Calculated properties

DFT (r2SCAN) predicts that orthorhombic CuAlTeSe [I212121, #24] has a highest polar longitudinal frequency of 358 cm-1. r²SCAN and r²SCAN+rVV10 gives orthorhombic K2LaCl5 [Pnma, #62] a highest polar longitudinal frequency of 260 cm-1. r²SCAN and HSE06 predicts that rhombohedral Gd3YO6 [R-3, #148] has a highest polar longitudinal frequency of 614 cm-1. DFT (r2SCAN) gives orthorhombic Mg2InSbN4 [Pmn21, #31] a highest polar longitudinal frequency of 736 cm-1. DFT (r2SCAN) predicts that chalcopyrite AgInS2 [I-42d] has a highest polar longitudinal frequency of 344 cm-1. r²SCAN+U and HSE06 predicts that Ca2Mo3O8 [P63mc] has a highest polar longitudinal frequency of 671 cm-1. r²SCAN+U and HSE06 predicts that monoclinic Mg2CoNb2O8 [C2/c, #15] has a highest polar longitudinal frequency of 865 cm-1. r²SCAN and r²SCAN+rVV10 gives AgCd2InS4 [I-42m] a highest polar longitudinal frequency of 337 cm-1. DFT (r2SCAN) gives cubic LiZnSb [F-43m, #216] a highest polar longitudinal frequency of 314 cm-1. DFT (r2SCAN) gives tetragonal GaTaO4 [I41md, #109] a highest polar longitudinal frequency of 824 cm-1. DFT (r2SCAN) predicts that GaAl(PO4)2 [C2] has a highest polar longitudinal frequency of 1237 cm-1. r²SCAN and PBEsol+U gives rhombohedral GaCr3HfSe8 [R3m, #160] a highest polar longitudinal frequency of 286 cm-1. DFT (PBEsol) gives Gd2TiO5 [Pnma] a highest polar longitudinal frequency of 860 cm-1. r²SCAN and r²SCAN+rVV10 gives Ag2SnSiTe4 [Fmm2] a highest polar longitudinal frequency of 363 cm-1. DFT (r2SCAN) gives monoclinic NaHSeO4 [P21/c, #14] a highest polar longitudinal frequency of 3169 cm-1. DFT (r2SCAN) gives tetragonal BaLa2In2O7 [P42/mnm, #136] a highest polar longitudinal frequency of 667 cm-1.